Calculated properties

C8H16N2NiS2 (C2/c) by r2SCAN+rVV10 => Vzz(N) -6.37 ×10²¹ V/m², asymmetry parameter η of the N EFG tensor 0.01, magnitude of the N quadrupole coupling constant 3.15 MHz, maximum nitrogen nuclear quadrupole resonance (NQR) frequency 2.37 MHz, Vzz(Ni) -14.9 ×10²¹ V/m², asymmetry parameter η of the Ni EFG tensor 0.13
LaRh (Cmcm) by r2SCAN => intraband plasma frequency 3.03 eV, √⟨v_F²⟩ 5.01 ×10⁵ m/s, ρλ 28.8 ×10⁻¹⁶ Ω m², ωp,min 2.44 eV, ħω_p (max) 3.64 eV, product of resistivity and electron mean free path along the most favourable axis 22.1 ×10⁻¹⁶ Ω m²
Cu3Au-type NbIr3, point defect Na_Ir, 1 in 24 by r2SCAN => DOS within ~0.4 eV of EF 0.445 states/eV per atom
Si50N34H16 glass (mass density 2.310 g cm⁻³) by r2SCAN+rVV10 (remark: a learned potential made the glass) => specific heat capacity in the harmonic approximation at 100 K 0.228 J/g·K, specific heat capacity in the harmonic approximation at 150 K 0.394 J/g·K, specific heat capacity in the harmonic approximation at 200 K 0.541 J/g·K, specific heat capacity in the harmonic approximation at 250 K 0.664 J/g·K, specific heat capacity in the harmonic approximation at 300 K 0.766 J/g·K, specific heat capacity in the harmonic approximation at 400 K 0.914 J/g·K
Cs2AgInAt6 (Fm-3m) by r2SCAN+rVV10 => g(EF) 0.16 per eV per atom
Li2VMo3N6 (P6322) by r2SCAN => density 6.52 g/cc, signed distance to the hull of all other phases (positive above) -40 meV per atom, cohesive energy per atom 5.37 eV/atom, DOS at EF 0.11 per eV per atom
V2O2(CN2) (P-3m1), at 300 K by r2SCAN => phonon thermal conductivity (κph) 10 W m-1 K-1, κL (isotopically pure) 10 W m-1 K-1, lattice thermal conductivity at a grain size of 100 nm 8.1 W m-1 K-1, lattice thermal diffusivity αL 3.7 mm²/s, isochoric heat capacity Cv 2.74 MJ/(m³ K), heat-capacity-weighted anharmonic linewidth-to-frequency ratio in percent 1.4
Lu3YC3 (R3c) by r2SCAN => net spin moment 0.00 μ_B/atom
Ca4RhAg2 (R-3m) by r2SCAN => color coordinate L* 85, CIELAB red-green coordinate a* -3, CIELAB b* 1, chroma C* 3
bismuth oxide iodate (Pca21), point defect F_O, site 4a at 0.24 0.0 0.74, in equilibrium with the phases into which the crystal would decompose by r2SCAN+rVV10 with HSE06 band edges => defect formation enthalpy with the Fermi energy at midgap 0.72 eV
CsRb3S2 (P-4m2) by HSE06 (remark: without LO-TO splitting) => top zone-centre optical mode 177 1/cm
TiB/CdTe(001) stack by r2SCAN with HSE06 band edges (remark: this method failed its lab check) => Ec − EF at the interface 0.42 eV, EF − Ev at the interface 0.82 eV